First-principles data

Sr5N2Se2 (C2/m, No. 12) by r2SCAN → cell volume (18 atoms) 478.4 Å³, volume per atom 26.58 Å³
Cu2SiS3 (Cmc21, No. 36) by HSE06 → conventional cell volume 427.3 Å³, number of formula units Z 4
InAlY2N4 (Cm, No. 8) by LDA → conventional cell volume 198.0 Å³, number of formula units Z 2
Zr4HfMgN6 (P-3m1, No. 164) by r2SCAN → conventional cell volume 141.5 Å³, number of formula units Z 1
ordered Ga0.25Al0.75As0.25P0.5Sb0.25 (Cm, No. 8) by LDA → cell volume 360.0 Å³, number of atoms in the cell 16
CuLiIBr (P3m1, No. 156) by optB88-vdW → volume of the conventional unit cell 110.7 Å³, number of formula units Z 1, volume per atom 27.69 Å³
NiPdRu2SiGe3 (Cm, No. 8) by PET-OMat-S (machine-learned potential) → volume of the conventional unit cell 472.0 Å³, number of atoms in the cell 32, volume per atom 14.75 Å³
Mg5Cd2Te7 (R3m, No. 160) by MACE-MPA-0 (machine-learned potential) → cell volume V (hexagonal axes) 1472 Å³, number of formula units Z 3
B4SbP3 (P-43m, No. 215) by PBE → conventional cell volume 105.9 Å³, number of atoms in the cell 8
RuBaKF6 (I-4, No. 82) by r2SCAN → unit cell volume 279.4 Å³, number of formula units Z 2
chromium disilicide (P4/mmm, No. 123) by PBEsol (remark: not the ground state) → unit cell volume 39.97 Å³, number of atoms in the cell 3
CdPb5S3Te3 (P3m1, No. 156) by WC → unit cell volume 337.3 Å³, number of atoms in the cell 12, volume per atom 28.11 Å³
Pd6Ge2Si (P-6) by PBE → volume of the unit cell (Z = 1) 136.6 Å³
InAl5As3P3 (P1, No. 1) by GFN1-xTB (tight binding) → unit cell volume (Z = 1) 265.8 Å³, volume per atom 22.15 Å³
CuNiLaGe2 (P4/nmm, No. 129) by r2SCAN → cell volume V (Z = 2) 175.0 Å³
FeMgO2 (P4/mmm, No. 123) by SevenNet-l3i5 (machine-learned potential) → conventional cell volume 45.48 Å³, number of formula units Z 1
V2PuRb3O8 (P-3m1, No. 164) by r2SCAN+U → cell volume V 253.3 Å³, number of atoms in the cell 14
face-centered cubic iridium by PBEsol+SOC → unit cell volume (4 atoms) 56.47 Å³
SnGe3 (R3m, No. 160) by PBEsol → unit cell volume (hexagonal axes) 309.2 Å³, number of formula units Z 3, volume per atom 25.77 Å³
Ag4Cl3Br (I-42m) by PBEsol → unit cell volume 420.8 Å³, number of atoms in the cell 16, volume per atom 26.30 Å³
NiLi4TeO6 (C2, No. 5) by PBE+U → cell volume (Z = 2) 226.8 Å³, volume per atom 9.450 Å³
Ca2AgIn (P4/mmm) by PBEsol → volume of the unit cell 103.1 Å³, number of atoms in the cell 4
PbTl4TeBr8 (I-4, No. 82) by r2SCAN+rVV10 → unit cell volume 891.2 Å³, number of atoms in the cell 28
Hf3CrN3 (P4/mmm, No. 123) by r2SCAN → unit-cell volume 83.93 Å³, number of formula units Z 1, volume per atom 11.99 Å³